Calculated properties

We ran r2SCAN on Sr2RhPdH6 (I4/mmm) and found that its energy above hull is 0.0 meV/atom, its cohesive energy is 3.35 eV/atom, its states at Fermi level is 0.14 per eV per atom, its unenhanced Sommerfeld coefficient is 3.2 mJ/(mol K²) and its density is 5.86 g/cm³. We ran r2SCAN+rVV10 on Cs2Sc2Bi2S (I4/mmm) and found that its energy above hull is 0.0 meV/atom, its cohesive energy is 3.76 eV/atom, its states at Fermi level is 0.25 per eV per atom, its unenhanced Sommerfeld coefficient is 4.20 mJ/(mol K²), its density is 5.54 g/cm³ and its formation energy with spin-orbit coupling is -1.165 eV/atom. When Sc5Zr3 (Cmmm) is calculated with r2SCAN, the energy above hull is 74 meV/atom, the cohesive energy is 4.59 eV/atom, the states at Fermi level is 1.30 per eV per atom, the unenhanced Sommerfeld coefficient is 24.48 mJ/(mol K²) and the density is 4.32 g/cm³. When Tl3AgMn2Br9 (P-3m1) is calculated with r2SCAN+U+rVV10, the energy above hull is 51 meV/atom, the states at Fermi level is 0.12 per eV per atom, the unenhanced Sommerfeld coefficient is 4.1 mJ/(mol K²), the density is 5.86 g/cm³ and the formation energy with spin-orbit coupling is -0.884 eV/atom. When Ta5Ru6Ga (Immm) is calculated with r2SCAN, the energy above hull is 74 meV/atom, the cohesive energy is 7.13 eV/atom, the states at Fermi level is 0.76 per eV per atom, the unenhanced Sommerfeld coefficient is 21.5 mJ/(mol K²), the density is 14.28 g/cm³ and the formation energy with spin-orbit coupling is -0.438 eV/atom. When ScZrNS (R3m) is calculated with r2SCAN, the energy above hull is 103 meV/atom, the cohesive energy is 6.31 eV/atom, the states at Fermi level is 0.15 per eV per atom, the unenhanced Sommerfeld coefficient is 1.44 mJ/(mol K²) and the density is 5.14 g/cm³. We ran r2SCAN on CaPt3Ge2 (P6/mmm) and found that its energy above hull is 105 meV/atom, its cohesive energy is 5.18 eV/atom, its states at Fermi level is 0.61 per eV per atom, its unenhanced Sommerfeld coefficient is 8.70 mJ/(mol K²), its density is 11.81 g/cm³ and its formation energy with spin-orbit coupling is -0.669 eV/atom. When Ca3Ag8In (R3m) is calculated with r2SCAN, the energy above hull is 38 meV/atom, the cohesive energy is 2.87 eV/atom, the states at Fermi level is 0.40 per eV per atom, the unenhanced Sommerfeld coefficient is 11.4 mJ/(mol K²) and the density is 7.15 g/cm³. When Y4Pt3Ga (Pmm2) is calculated with r2SCAN, the energy above hull is 17 meV/atom, the cohesive energy is 5.73 eV/atom, the states at Fermi level is 0.66 per eV per atom, the unenhanced Sommerfeld coefficient is 12.40 mJ/(mol K²), the density is 9.33 g/cm³ and the formation energy with spin-orbit coupling is -1.167 eV/atom. We ran r2SCAN on Tc2Ru5Ir (Amm2) and found that its energy above hull is 0.0 meV/atom, its cohesive energy is 6.52 eV/atom, its states at Fermi level is 0.68 per eV per atom, its unenhanced Sommerfeld coefficient is 12.80 mJ/(mol K²), its density is 13.53 g/cm³ and its formation energy with spin-orbit coupling is -0.127 eV/atom. We ran r2SCAN on ordered CaMg1.5Zn0.5 (R-3m) and found that its energy above hull is 34 meV/atom, its cohesive energy is 1.94 eV/atom, its states at Fermi level is 0.62 per eV per atom, its unenhanced Sommerfeld coefficient is 4.35 mJ/(mol K²) and its density is 2.33 g/cm³. When Y4SbSe3 (I4/mmm) is calculated with r2SCAN+rVV10, the energy above hull is 14 meV/atom, the cohesive energy is 5.41 eV/atom, the states at Fermi level is 0.46 per eV per atom, the unenhanced Sommerfeld coefficient is 8.56 mJ/(mol K²), the density is 5.88 g/cm³ and the formation energy with spin-orbit coupling is -1.873 eV/atom. When LaSc2Ag2In2 (R-3m) is calculated with r2SCAN, the energy above hull is 79 meV/atom, the cohesive energy is 3.62 eV/atom, the states at Fermi level is 0.63 per eV per atom, the unenhanced Sommerfeld coefficient is 10.50 mJ/(mol K²) and the density is 6.59 g/cm³. When ScMg2In (P4/mmm) is calculated with r2SCAN, the energy above hull is 0.0 meV/atom, the cohesive energy is 2.76 eV/atom, the states at Fermi level is 0.52 per eV per atom, the unenhanced Sommerfeld coefficient is 4.92 mJ/(mol K²) and the density is 3.94 g/cm³. We ran r2SCAN on TiTa6Nb2 (P-3m1) and found that its energy above hull is 24 meV/atom, its cohesive energy is 7.24 eV/atom, its states at Fermi level is 1.26 per eV per atom, its unenhanced Sommerfeld coefficient is 26.73 mJ/(mol K²), its density is 13.59 g/cm³ and its formation energy with spin-orbit coupling is 0.015 eV/atom. When KLaAu2Bi2 (P-3m1) is calculated with r2SCAN+rVV10, the energy above hull is 11 meV/atom, the cohesive energy is 3.67 eV/atom, the states at Fermi level is 0.20 per eV per atom, the unenhanced Sommerfeld coefficient is 2.76 mJ/(mol K²), the density is 8.98 g/cm³ and the formation energy with spin-orbit coupling is -0.682 eV/atom. We ran r2SCAN on Ti2Rh3Ir3 (Pm) and found that its energy above hull is 37 meV/atom, its cohesive energy is 6.58 eV/atom, its states at Fermi level is 0.69 per eV per atom, its unenhanced Sommerfeld coefficient is 12.96 mJ/(mol K²), its density is 14.38 g/cm³ and its formation energy with spin-orbit coupling is -0.694 eV/atom. When Ti5NbPt2 (P-4m2) is calculated with r2SCAN, the energy above hull is 0.0 meV/atom, the cohesive energy is 5.83 eV/atom, the states at Fermi level is 0.67 per eV per atom, the unenhanced Sommerfeld coefficient is 12.64 mJ/(mol K²), the density is 9.29 g/cm³ and the formation energy with spin-orbit coupling is -0.684 eV/atom. We ran r2SCAN on ScZr2Ni3 (P4/mmm) and found that its energy above hull is 93 meV/atom, its cohesive energy is 5.26 eV/atom, its states at Fermi level is 0.95 per eV per atom, its unenhanced Sommerfeld coefficient is 13.38 mJ/(mol K²) and its density is 6.91 g/cm³. When Sr2Eu2P2O (I4/mmm) is calculated with r2SCAN+rVV10, the energy above hull is 0.0 meV/atom, the cohesive energy is 4.51 eV/atom, the states at Fermi level is 0.08 per eV per atom, the unenhanced Sommerfeld coefficient is 1.40 mJ/(mol K²) and the density is 5.28 g/cm³. We ran r2SCAN on Hf2TiNi4As4 (Pm) and found that its energy above hull is 13 meV/atom, its cohesive energy is 5.09 eV/atom, its states at Fermi level is 0.21 per eV per atom, its unenhanced Sommerfeld coefficient is 5.5 mJ/(mol K²), its density is 9.21 g/cm³ and its formation energy with spin-orbit coupling is -0.774 eV/atom. When Sc4ZrAg (P4/mmm) is calculated with r2SCAN, the energy above hull is 59 meV/atom, the cohesive energy is 4.15 eV/atom, the states at Fermi level is 0.91 per eV per atom, the unenhanced Sommerfeld coefficient is 12.90 mJ/(mol K²) and the density is 4.56 g/cm³. We ran r2SCAN on CaPt2O6 (P-31m) and found that its energy above hull is 80 meV/atom, its cohesive energy is 4.53 eV/atom, its states at Fermi level is 0.63 per eV per atom, its unenhanced Sommerfeld coefficient is 13.41 mJ/(mol K²), its density is 7.52 g/cm³ and its formation energy with spin-orbit coupling is -1.175 eV/atom. When Mg5Pd6In (Immm) is calculated with r2SCAN, the energy above hull is 0.0 meV/atom, the cohesive energy is 3.68 eV/atom, the states at Fermi level is 0.37 per eV per atom, the unenhanced Sommerfeld coefficient is 10.6 mJ/(mol K²) and the density is 7.56 g/cm³.